Computed values

When AuCrO2 [R-3m, no. 166] is calculated with vdW-DF-C09 (remark: other calculations of this phase find no net moment), the total magnetic moment is 3.0 μB per formula unit.
When A-site-ordered perovskite NdCu3Ru4O12 is calculated with r²SCAN (remark: 4f moments left out), the total magnetic moment per formula unit is 4.0 μB.
We ran GGA-PBEsol on Ta2Ti3CN4 [P3m1, no. 156] (remark: another spin order may be lower) and found that its net moment is 0.85 μB/formula unit.
When Mg2FeTi3N6 [Imma, no. 74] is calculated with r²SCAN, the total magnetic moment per formula unit is 0.00 μB.
We ran LDA on NbMo2ReS8 [P-6m2, no. 187] and found that its magnetic moment per formula unit is 0.00 μB.
When Mn2Fe3Co6Ge [Immm, no. 71] is calculated with r²SCAN, the magnetic moment is 24.0 μB per formula unit.
When Ce4Si2O7S3 [I41/amd, no. 141] is calculated with r²SCAN, the net magnetic moment is 0.00 μB/formula unit.
When Ga2RuOS2 [P1, no. 1] is calculated with r2SCAN+rVV10, the net magnetic moment is 0.00 μB per formula unit.
We ran HSEsol on CrVO4-type PVO4 [Cmcm, no. 63] (remark: not the ground state) and found that its total magnetic moment per formula unit is 2.00 μB.
We ran r2SCAN+rVV10 on Na4RuPt6Bi6 [Im-3m] and found that its total magnetic moment per formula unit is 0.00 μB.
When hexagonal chromium monohydride [P63/mmc, no. 194] is calculated with revPBE, the net moment is 0.00 μB/formula unit.
We ran MS-PBEl on Mg2Fe3In [R-3m, no. 166] (remark: another spin order may be lower) and found that its net moment per formula unit is 7.38 μB.
When TlBa2TaO6 [R-3, no. 148] is calculated with r²SCAN, the magnetic moment is 0.00 μB per formula unit.
When AgI [Fm-3m] is calculated with r2SCAN+D4, the net magnetic moment is 0.00 μB/formula unit.
We ran SCAN on GdIr3 [R-3m] and found that its total magnetic moment per formula unit is 6.99 μB.
We ran r²SCAN on Ni2PtB [Pnma] and found that its M_tot is 0.00 μB per formula unit.
When Nb6SnTe [Pm-3, no. 200] is calculated with r2SCAN+rVV10, the net magnetic moment is 0.00 μB/formula unit.
We ran GGA-PBEsol on CoRh4Pd2 [R-3m, no. 166] (remark: the magnetic order is undecided) and found that its net magnetic moment is 1.45 μB/formula unit.
When TiF2 [P42/mnm] is calculated with r2SCAN+U (remark: the magnetic order is undecided), the total magnetic moment is 2.00 μB/formula unit.
We ran GGA-PBEsol on NdNiPdAl3 [P63/mmc, no. 194] (remark: another spin order may be lower) and found that its total spin moment per formula unit is 3.27 μB.
When Li2PdGe [F-43m, no. 216] is calculated with r²SCAN, the total magnetic moment is 0.00 μB/formula unit.
When MnInAsSe [R3m, no. 160] is calculated with GGA-PBEsol (remark: not the ground state), the magnetic moment per formula unit is 4.99 μB.
When La2MnCu3Ge4 [P-4m2, no. 115] is calculated with r²SCAN, the magnetic moment per formula unit is 4.05 μB.
We ran r²SCAN on ReRu2Al3Ge2 [P4/mmm, no. 123] and found that its net magnetic moment is 0.00 μB/formula unit.
We ran GGA-PBE on CaSm [R-3m, no. 166] (remark: another spin order may be lower) and found that its net magnetic moment is 6.64 μB per formula unit.
We ran r2SCAN+rVV10 on Na2HfBr6 [R-3, no. 148] and found that its magnetic moment is 0.00 μB per formula unit.
When RbKCuP [Pbcm, no. 57] is calculated with r2SCAN+rVV10, the total magnetic moment is 0.00 μB/formula unit.
When Hg2MnPN4 [Fmm2, no. 42] is calculated with WC, the magnetic moment is 0.00 μB/formula unit.
We ran r²SCAN on LiAl3SnSb2 [Imm2, no. 44] and found that its M_tot is 0.00 μB per formula unit.
We ran GGA-PBEsol on LiBH3 [C2/m, no. 12] and found that its total spin moment per formula unit is 0.00 μB.
We ran AM05 on TiNi7 [P-6m2] and found that its magnetic moment is 1.02 μB per formula unit.
We ran LDA+U+SOC on Ag2MnSiS4 [I-42m] (remark: other calculations of this phase find no net moment) and found that its net magnetic moment is 5.00 μB per formula unit.